Simulation summary

Crystal & Symmetry & Theory & Result \\
\hline
RbRa2BiO5 & Immm, No. 71 & DFT-r2SCAN & hole mass (along c) 2.5 m_e; hole mass (along a) 2.7 m_e; hole mass (along b) 6.4 m_e \\
BaHgMnBr4 & P21/m & r2SCAN+U+rVV10 & hole mass (along c) 2.0 m_e; hole mass (along b) 3.4 m_e; hole mass (normal to the bc plane) 25 m_e \\
MnVF5 & C2/c, No. 15 & r2SCAN+U & hole mass (along c) 2.5 m_e; hole mass (normal to the bc plane) 10 m_e \\
Tl3Cd2I7 & Pbam, No. 55 & r2SCAN+rVV10 & hole mass (along b) 0.57 m_e; hole mass (along c) 0.75 m_e; hole mass (along a) 4.3 m_e \\
PaBr3 & P-1 & r2SCAN+rVV10 & hole mass (along a) 1.4 m_e \\
Fr2SnAs2S6 & P-3m1, No. 164 & r2SCAN+rVV10 & hole mass (in the ab plane) 0.62 m_e; hole mass (along c) 28 m_e \\
TlBiOSe & P4/nmm & r2SCAN+rVV10 & hole mass (in the ab plane) 0.62 m_e; hole mass (along c) 0.54 m_e \\
Rb2(SH)I & P2_1/m, No. 11 & r2SCAN+rVV10 & hole mass (along b) 3.4 m_e; hole mass (at 7° from [101]) 6.1 m_e; hole mass (at 23° from a) 8.6 m_e \\
C10H12O3 & P-1, No. 2 & r2SCAN+rVV10 & hole mass (at 8° from a) 3.5 m_e; hole mass (at 22° from the normal to the ac plane) 12 m_e; hole mass (at 5° from the normal to the ab plane) 18 m_e \\
Na2CuPd2O6 & C2/m, No. 12 & DFT-r2SCAN & hole mass (along b) 13 m_e; hole mass (at 3° from a) 36 m_e; hole mass (at 3° from the normal to the ab plane) 48 m_e \\
Tl2ScPuSe4 & P2/m, No. 10 & r2SCAN+rVV10 & hole mass (along b) 4.2 m_e \\
cesium tetraiodoferrate(III) & P2_1/c, No. 14 & r2SCAN+U+rVV10 & hole mass (along c) 0.91 m_e; hole mass (normal to the bc plane) 15 m_e; hole mass (along b) 23 m_e \\
Cs3ScS3 & C2/m & r2SCAN+rVV10 & hole mass (at 12° from [10−1]) 2.1 m_e; hole mass (at 18° from [101]) 2.6 m_e; hole mass (along b) 34 m_e \\
La2(CN2)NCl & Cmmm, No. 65 & DFT-r2SCAN & hole mass (along c) 0.73 m_e; hole mass (along b) 2.6 m_e; hole mass (along a) 4.0 m_e \\
Ga6GeTe10 & C2, No. 5 & r2SCAN+rVV10 & hole mass (along b) 0.64 m_e; hole mass (at 7° from c) 0.84 m_e; hole mass (at 7° from the normal to the bc plane) 2.5 m_e \\
CsMoP2O7 & P2_1/c, No. 14 & r2SCAN+U & hole mass (along b) 5.1 m_e; hole mass (at 2° from a) 8.5 m_e; hole mass (at 2° from the normal to the ab plane) 21 m_e \\
LiScPu2O8 & Cmmm & DFT-r2SCAN & hole mass (along c) 1.0 m_e \\
Be3AlH9 & Cc, No. 9 & DFT-r2SCAN & hole mass (at 17° from the normal to the bc plane) 1.4 m_e; hole mass (along b) 2.3 m_e; hole mass (at 17° from c) 3.3 m_e \\
InCrI6 & C2, No. 5 & r2SCAN+U+rVV10 & hole mass (along [101]) 0.73 m_e; hole mass (along b) 2.4 m_e; hole mass (at 2° from [10−1]) 3.6 m_e \\
ordered Cd0.5Zn0.5Te0.5Se0.5 & R3m, No. 160 & r2SCAN+rVV10 & hole mass (in the ab plane) 0.39 m_e; hole mass (along c) 2.6 m_e \\
Mg6ZnVO8 & P4/mmm, No. 123 & r2SCAN+U & hole mass (in the ab plane) 2.6 m_e \\
Mg(HF2)2 & Fddd & DFT-r2SCAN & hole mass (along b) 4.2 m_e; hole mass (along a) 7.1 m_e; hole mass (along c) 12 m_e \\
CrO(SeO4) & P-1, No. 2 & DFT-r2SCAN & hole mass (along c) 0.16 m_e; hole mass (at 28° from [110]) 29 m_e \\
CsMgZn3P3 & Pmm2, No. 25 & DFT-r2SCAN & hole mass (along a) 0.93 m_e; hole mass (along b) 1.1 m_e; hole mass (along c) 2.2 m_e \\
Tl3BiSc2S6 & C2/m, No. 12 & DFT-r2SCAN & hole mass (normal to the ab plane) 0.22 m_e; hole mass (along b) 0.68 m_e; hole mass (along a) 0.70 m_e \\
Co2F5 & Cc & r2SCAN+U & hole mass (at 6° from c) 14 m_e; hole mass (along b) 19 m_e \\
NaSmCl4 & P-1, No. 2 & r2SCAN+rVV10 & hole mass (at 14° from [1−11]) 2.2 m_e; hole mass (at 18° from [10−1]) 6.2 m_e; hole mass (at 21° from b) 26 m_e \\
NaTl3Ce2S6 & C2/m, No. 12 & r2SCAN+rVV10 & hole mass (at 7° from the normal to the ab plane) 0.49 m_e; hole mass (along b) 1.4 m_e; hole mass (at 7° from a) 1.5 m_e \\
InZrTaO6 & P-31c, No. 163 & DFT-r2SCAN & hole mass (in the ab plane) 7.5 m_e; hole mass (along c) 1.1 m_e \\
ZnPt(NH3)4(C2O4)2·4H2O & Immm, No. 71 & r2SCAN+rVV10 & hole mass (along b) 3.0 m_e \\
MoP2O7 & P2_1/c, No. 14 & r2SCAN+U & hole mass (along b) 36 m_e \\
CsMn(SCN)3 & P2_1/c, No. 14 & DFT-r2SCAN & hole mass (at 12° from the normal to the ab plane) 45 m_e \\